crystal, space group, system, functional, remark, result
Hg3Cd3P2Cl6, P-3m1, -, r2SCAN+rVV10, -, formation enthalpy -0.90 eV atom⁻¹
Ti–O glass (33.3 at.% Ti and 66.7 at.% O), -, titanium-site calcium, DFT-HSE06, this method failed its lab check; a learned potential made the glass, site-to-site standard deviation of the ε(0/-1) transition level relative to the valence band maximum 0.27 eV; site-to-site standard deviation of the ε(-1/-2) transition level relative to the valence band maximum 0.28 eV; site-to-site standard deviation of the ε(0/-2) transition level relative to the valence band maximum 0.09 eV
Sr2SeBr2, R-3m, -, r2SCAN+rVV10, -, exfoliation energy 10.1 meV/Å²; E_exf per atom 35 meV per atom; exfoliation energy from a more stable stacking 11.0 meV/Å²; monolayer E_vac − E_VBM 7.03 eV
BaSi7N10, Pc, "silicon-on-nitrogen antisite defect, site 2a at 0.22 0.16 0.34", DFT-HSE06, further charges may be stable, acceptor level (-/0) above E_v 3.08 eV; acceptor level (-/0) below E_c 2.20 eV
Y3SbTe2 (011) surface, Immm, "half a layer of Y termination above Te, Y and Sb", r2SCAN+rVV10, -, work function φ 2.57 eV
Na3CoSn3S8, R-3m, -, DFT-r2SCAN, -, E_hull 52 meV per atom; atomization energy per atom 3.53 eV atom⁻¹; mass density 3.80 g/cc; formation energy E_f calculated with spin–orbit coupling (SOC) -0.768 eV atom⁻¹
KAg5F6, C2/m, -, DFT-r2SCAN, -, atomic volume 15.2 A^3/atom
TaSbF10, P-1, negative charge carriers (e⁻), HSE06+SOC, -, "Seebeck coefficient (1e+18 cm⁻³ doping, 300 K) -524 uV/K; Seebeck coefficient (1e+19 cm⁻³ doping, 300 K) -328 uV/K; Seebeck coefficient (1e+20 cm⁻³ doping, 300 K) -148 uV/K; Seebeck coefficient (1e+21 cm⁻³ doping, 300 K) -27 uV/K"
ZnFeGeO4, P4_122, -, r2SCAN+U, -, n(Zn 3d) per atom summed over filled states 9.9; centroid of the occupied Zn 3d PDOS (E_VBM = 0) -5.60 eV; n(Fe 3d) per atom summed over filled states 6.2; centroid of the occupied Fe 3d PDOS (E_VBM = 0) -3.46 eV; n(Ge 4s) per atom summed over filled states 0.6; centroid of the occupied Ge 4s PDOS (E_VBM = 0) -9.16 eV
In2CrF8, C2/m, -, r2SCAN+U, -, size of the Cr NMR quadrupolar coupling C_Q 24.5 MHz; highest-frequency Cr NQR line 12.5 MHz
Li2In2SiSe6, Cc, "indium-site samarium, site 4a at 0.34 0.07 0.01", DFT-HSE06, 4f levels left out, donor level (0/+) above E_v 0.01 eV; donor level (0/+) below E_c 2.45 eV
LaCoRuO6, P312, -, r2SCAN+U, -, magnetization M 0.22 Bohr magnetons per atom
RbInBr2, Pnma, -, DFT-r2SCAN, -, computed Kane energy at the minimum direct band gap 0.00 eV
zinc-blende gallium arsenide, F-43m, gallium-on-arsenic antisite defect paired with gallium-site boron, DFT-HSE06, B_Ga–Ga_As(-2) can rearrange into a lower defect; B_Ga–Ga_As can rearrange into a lower defect, association energy (isolated defects minus complex) for Fermi energy at the conduction band edge 0.40 eV
NiAg2In3, P3m1, -, SCAN, -, average DOS within approximately ±0.2 eV of the Fermi level 0.381 states/eV per atom
Na5NpO6, C2/m, -, DFT-r2SCAN, -, E_hull 0.0 meV per atom; atomization energy per atom 4.50 eV atom⁻¹; mass density 4.83 g/cc; formation energy E_f calculated with spin–orbit coupling (SOC) -2.306 eV atom⁻¹